Calculated properties

| Formula | Symmetry | Theory | K_0 [GPa] |
|---|---|---|---|
| rhombohedral LaYAsS | R3m, #160 | r2SCAN+rVV10 | 84 |
| tetragonal CuIn2BiSe2 | I-4m2, #119 | SOGGA | 52 |
| orthorhombic Mg2Cd3TeS4 | Cmc21, #36 | DFT (r2SCAN) | 54 |
| tetragonal Ti2FeGa2 | I41/amd, #141 | DFT (r2SCAN) | 113 |
| B2 ZrZn | - | DFT (r2SCAN) | 115 |
| orthorhombic La2LuZr3Ga4 | C222, #21 | DFT (r2SCAN) | 74 |
| Sr3Cu2Si3 | Amm2 | DFT (PBEsol) | 38 |
| Bi4SeS2 | R-3m | r2SCAN+rVV10 | 39 |
| Rb2SnMg2Te4 | C2/m | PET-OMAD-S (machine-learned potential) | 20 |
| tetragonal Ba2TaSnO6 | P4/mmm, #123 | SevenNet-l3i5 (machine-learned potential) | 102 |
| hexagonal Zr3Rh2In3 | P-62m, #189 | PET-OMAD-S (machine-learned potential) | 121 |
| PbFCl-type TbOCl | - | DFT (r2SCAN) | 85 |
| monoclinic ordered Hf0.5Zr1.5S3 | C2/m, #12 | DFT (r2SCAN) | 86 |
| orthorhombic KCu2S3 | Cmcm, #63 | r2SCAN+rVV10 | 37 |
| orthorhombic YMgAl4 | Immm, #71 | DFT (r2SCAN) | 68 |
| monoclinic FeCo2 | C2/m, #12 | DFT (r2SCAN) | 200 |
| tetragonal Ni4In | I4/m, #87 | DFT (r2SCAN) | 170 |
| orthorhombic BaTh2W6Si6C3 | Cmmm, #65 | DFT (r2SCAN) | 193 |
| Pr3Si2O7Cl3 | P21 | DFT (r2SCAN) | 91 |
| Rh2CoPb | I4/mmm | DFT-LDA | 211 |
| hexagonal Ta2WN3 | P-62c, #190 | DFT (PBEsol) | 334 |
| orthorhombic YNi4Zn | Cmmm, #65 | DFT (r2SCAN) | 151 |
| orthorhombic CsAg2I3 | Pnma, #62 | r2SCAN+rVV10 | 14 |
| cubic Mo3Ni3N | Fd-3m, #227 | r2SCAN+rVV10 | 295 |
| rhombohedral Ni2Sb3 | R-3c, #167 | DFT (r2SCAN) | 100 |
| triclinic Cs7(CN)Cl6 | P1, #1 | DFT (r2SCAN) | 18 |
| cubic Co3Te4 | Fd-3m, #227 | DFT (r2SCAN) | 63 |
| rhombohedral MnHf(BO3)2 | R-3, #148 | r2SCAN+U | 149 |
| monoclinic SrLaY2Se4 | P2/m, #10 | r2SCAN+rVV10 | 73 |
| tetragonal WPd2Ag | P4/mmm, #123 | hybrid DFT (HSE06) | 177 |
| AgSn5Sb4 | I4/mmm | PET-OMat-S (machine-learned potential) | 51 |
| orthorhombic KLi2Ba3Ag2Po2Te6 | Cmm2, #35 | r2SCAN+rVV10 | 35 |